Within SG4, tetragonal Ca₂Zr₂N₅ in P4/mmm is found to have a bulk modulus of 121 GPa. Within r2SCAN meta-GGA, orthorhombic Mn₅Ni in Amm2 is found to have a bulk modulus of 95 GPa. Within PET-OMAD-S (machine-learned potential), cubic ZrIrBi in F4̄3m is found to have a bulk modulus of 132 GPa. monoclinic Ba₂SrPbTe₂S₂ in P2/m was studied in GGA-PBEsol, where its bulk modulus equals 41 GPa. Within r2SCAN meta-GGA, tetragonal ScRhAu₂ in P4/mmm is found to have a bulk modulus of 166 GPa. Within r2SCAN meta-GGA, Pd2Si in I4/mmm is found to have a bulk modulus of 176 GPa. NbRuCo2 in P4/mmm was studied in HSE12s, where its bulk modulus equals 272 GPa. Within rVV10, rhombohedral Ge₃S₅Se in R3 is found to have a bulk modulus of 40 GPa.